When the 121Sb Mössbauer spectrum of Ti3NbSb (P-1) is calculated with DFT (r2SCAN), the δ(Sb) relative to InSb is 2.49 mm/s, the Sb Mössbauer quadrupole coupling constant e²qQ is -1.37 mm/s, the main component Vzz of the EFG tensor at Sb is 3.12 ×10²¹ V/m² and the ηQ(Sb) is 0.28. We ran DFT (r2SCAN) on the Mg-Ru-In compound Mg5Ru4In (P4/mmm) and found that its calculated band gap is 0.0 eV. When scandium titanium sulfide (ScTiS) (P4/nmm) is calculated with DFT (r2SCAN), the N(EF) is 0.22 per eV per atom. We ran r²SCAN+rVV10 on L21 Co2MnSn(110) covered by hexagonal Mg(10-11), coincidence cell 2 and found that its W_sep is 2.07 J/m², its shortest nearest-neighbor distance across the interface is 2.51 Å and its work function difference (Mg minus Co2MnSn) is -0.679 eV.